First-principles data

Calculations on ordered Hg0.75Zn0.25S (space group I-42m, #121) with r2SCAN+rVV10 yield a crystal density of 6.93 g/cm^3, an energy relative to competing phases of 37 meV atom⁻¹ and a crystal binding energy relative to isolated atoms of 2.41 eV per atom.

In the lab, Li2ZrF6 (P-31m) shows a = 4.98, c = 4.66 Å. Calculations on lithium hexafluorozirconate (Li2ZrF6) (space group P-31m, #162) with r2SCAN yield a crystal density of 3.692 g/cm^3, a nearest-neighbor distance averaged over all atoms of 2.007 Å, a lattice constant a of 4.951 Å, a c of 4.641 Å and a Zr-site bond length averaged over the 6 nearest neighbours of 2.024 Å.